Simulation summary

compound, symmetry, system, method, remark, result
tetragonal CdZnPd2Pt2Sc2, No. 115, superlattice with a 1 + 1 repeat, r²SCAN, -, N(E) within ~0.4 eV of EF 0.407 states/eV per atom
triclinic Pd2F5, No. 2, "V_{F}^0 defect (site 5 of 5), supercell of 28 atoms", r²SCAN, -, N(E) within ~0.4 eV of EF 0.452 states/eV per atom
hexagonal In3AuRh2Y3, No. 189, -, r²SCAN, -, N(E) within ~0.4 eV of EF 0.589 states/eV per atom
orthorhombic Ni2Mg, No. 62, -, AM05, -, N(E) within ~0.4 eV of EF 1.065 states/eV per atom
tetragonal RhCaN, No. 131, "V_{Rh}^0 defect, supercell of 24 atoms", PBEsol, -, N(E) within ~0.4 eV of EF 0.525 states/eV per atom
triclinic SnSi6C4Ge3, No. 1, -, LDA, -, N(E) within ~0.4 eV of EF 0.145 states/eV per atom
cubic InPtZr6, No. 200, "W_{Zr} defect, on 1 of 24 sublattice sites", r2SCAN+rVV10, -, N(E) within ~0.4 eV of EF 0.890 states/eV per atom
tetragonal CrRaS2, No. 129, spin-restricted, PBEsol, -, N(E) within ~0.4 eV of EF 1.479 states/eV per atom; energy referenced to the state obtained from a ferromagnetic (FM) initial guess 1114 meV per Cr atom
tetragonal RhLa2CaBa, No. 123, "V_{Ba}^0 defect, supercell of 30 atoms", PBEsol, -, N(E) within ~0.4 eV of EF 1.116 states/eV per atom
monoclinic Ti2AsPSe8, No. 12, "(001) in-plane biaxial strain of -3.6%, no out-of-plane cell relaxation", rev-vdW-DF2, -, N(E) within ~0.4 eV of EF 0.373 states/eV per atom; strain energy 19.70 meV/atom; half-trace of the in-plane stress tensor (compression negative) -4.370 GPa
monoclinic CrTi2N3, No. 12, -, PBEsol, -, N(E) within ~0.4 eV of EF 0.407 states/eV per atom; spin polarization near EF -21.81 %; maximum local spin moment 1.692 μB
BaNb7O9, P4/mmm, -, optB86b-vdW, -, N(E) within ~0.4 eV of EF 0.292 states/eV per atom
Cs2TaBr6, Fm-3m, "neutral Ta vacancy, 36-atom cell", r2SCAN+SOC, -, N(E) within ~0.4 eV of EF 0.495 states/eV per atom
tetragonal Pd3W, No. 139, "Li_{Pd} defect (site 2 of 2), 16.7% Li-doped", PBEsol, -, N(E) within ~0.4 eV of EF 0.732 states/eV per atom
Ti2Ru8Zn3InGa2, I4/mmm, -, LDA, -, N(E) within ~0.4 eV of EF 1.018 states/eV per atom
rhombohedral Sb4S3, No. 166, "(0001) biaxial strain, ε = -1.5%", HSE06+D3(BJ), -, N(E) within ~0.4 eV of EF 0.073 states/eV per atom
monoclinic WVSiC3, No. 8, -, PBEsol, -, N(E) within ~0.4 eV of EF 0.434 states/eV per atom
monoclinic Ni2Co2Cr, No. 12, -, LDA (VWN), doubtful, N(E) within ~0.4 eV of EF 1.404 states/eV per atom; spin polarization near EF -31.71 %; maximum local spin moment 1.281 μB
Mn5Si3-type Y5Si3, -, -, r2SCAN+SOC, -, N(E) within ~0.4 eV of EF 0.565 states/eV per atom
rhombohedral In4AgSbSe8, No. 160, "V_{Se}^0 defect (next to 1 Ag and 3 In), supercell of 28 atoms", r²SCAN, -, N(E) within ~0.4 eV of EF 0.207 states/eV per atom
rock-salt tantalum(IV) carbide, -, "Al_{Ta} defect, 6.25% Al-doped", TM, -, N(E) within ~0.4 eV of EF 0.321 states/eV per atom
L12 Co3Nb, No. 221, -, HSE06, -, N(E) within ~0.4 eV of EF 0.429 states/eV per atom
tetragonal NiPtGe, No. 129, -, LAK, -, N(E) within ~0.4 eV of EF 0.211 states/eV per atom
trigonal Zn2MgSrGe2, No. 164, "Ge_{i}^0 defect, supercell of 24 atoms", r²SCAN, -, N(E) within ~0.4 eV of EF 0.232 states/eV per atom